Values from experiment

When VNi2Al (Heusler) is measured, the Sommerfeld coefficient is 14.168 mJ/(mol K²). Researchers measured CeRh2Si2 and found that its Sommerfeld coefficient is 22.8 mJ/(mol K²). When UBe13 (C/T extrapolated to 0 K) is measured, the Sommerfeld coefficient is 1100 mJ/(mol K²). Researchers measured YbBiPt (F-43m, MgAgAs type) and found that its Sommerfeld coefficient is 8001 mJ/(mol K²). When CeCu2Si2 (normal-state C/T at Tc, 0.63 K) is measured, the Sommerfeld coefficient is 830 mJ/(mol K²). Researchers measured NpSn3 (paramagnetic state) and found that its Sommerfeld coefficient is 242 mJ/(mol K²). Researchers measured UCd11 and found that its Sommerfeld coefficient is 290 mJ/(mol K²). When Tb (α′) is measured, the Sommerfeld coefficient is 3.71 mJ/(mol K²). When Ni (Fm-3m, fcc) is measured, the Sommerfeld coefficient is 7.28 mJ/(mol K²). When La0.9Th0.1C1.6 (I-43d, sesquicarbide, Pu2C3 type) is measured, the Sommerfeld coefficient is 2.301 mJ/(mol K²). When CeRhSi3 is measured, the Sommerfeld coefficient is 110 mJ/(mol K²). Researchers measured SrPd2Sb2 (P4/nmm, polycrystal, CaBe2Ge2 type, low-temperature superconducting phase (LSP)) and found that its Sommerfeld coefficient is 13.1 mJ/(mol K²). Researchers measured Al and found that its Sommerfeld coefficient is 1.348 mJ/(mol K²). When Ti is measured, the Sommerfeld coefficient is 3.56 mJ/(mol K²). When LaPt5 (P6/mmm, polycrystal, CaCu5 type) is measured, the Sommerfeld coefficient is 13.98 mJ/(mol K²). When Ta (low-temperature limit) is measured, the Sommerfeld coefficient is 6 mJ/(mol K²). Researchers measured C (P63/mmc, graphite, natural crystal, measured down to 0.4 K) and found that its Sommerfeld coefficient is 0.0138 mJ/(mol K²). When CeCoSi3 (I4mm, BaNiSn3 type) is measured, the Sommerfeld coefficient is 37 mJ/(mol K²). Researchers measured Mg (1.8 to 4.2 K) and found that its Sommerfeld coefficient is 1.36 mJ/(mol K²). When USnNi (F-43m, MgAgAs type) is measured, the Sommerfeld coefficient is 28.11 mJ/(mol K²). Researchers measured Fe and found that its Sommerfeld coefficient is 4.78 mJ/(mol K²). Researchers measured CeCu2Si2 (normal state, approximate) and found that its Sommerfeld coefficient is 1100 mJ/(mol K²). When CeSb (in 10 T magnetic field, from 2-5 K data) is measured, the Sommerfeld coefficient is 13 mJ/(mol K²). When Ti0.7Ta0.3S2 is measured, the Sommerfeld coefficient is 3.99 mJ/(mol K²). Researchers measured Ti2AlC (MAX phase) and found that its Sommerfeld coefficient is 4.6 mJ/(mol K²). Researchers measured CeIrIn5 (P4/mmm, HoCoGa5 type, approximate, normal state above Tc) and found that its Sommerfeld coefficient is 700 mJ/(mol K²). When La (Fm-3m, β, A1) is measured, the Sommerfeld coefficient is 11.3 mJ/(mol K²). Researchers measured NpPd5Al2 and found that its Sommerfeld coefficient is 200 mJ/(mol K²). Researchers measured Os and found that its Sommerfeld coefficient is 2.35 mJ/(mol K²). When CeCo2Si2 is measured, the Sommerfeld coefficient is 10 mJ/(mol K²). When Si (inhomogeneous doped ingot, impurity content unknown, before irradiation) is measured, the Sommerfeld coefficient is 0.02102 mJ/(mol K²). When MgB2 (normal state, from fields 0-9 T) is measured, the Sommerfeld coefficient is 2.601 mJ/(mol K²).